DFT results

| formula | symmetry | method | avg. Im ε_inter for λ from 800 to 2500 nm |
|---|---|---|---|
| Zr₁₂AgAl₃ intermetallic | P4/mmm, no. 123 | DFT (r2SCAN) | 52 |
| Hf₆RuAl₂ intermetallic | P-62m, no. 189 | DFT (r2SCAN) | 34 |
| nickel rhodium germanide (Ni₃RhGe₄) | Pm, no. 6 | DFT (r2SCAN) | 26 |
| Sc4AuPSe2 | P2/m | DFT (r2SCAN) | 23 |